Simulation summary

| Compound | Functional | Work of separation [J/m²] | Shortest distance across [Å] | Interface dipole [eV] |
|---|---|---|---|---|
| t-HfO2(001) on orthorhombic CaSnO3(010) | r²SCAN+rVV10 | 1.93 | 2.01 | 1.35 |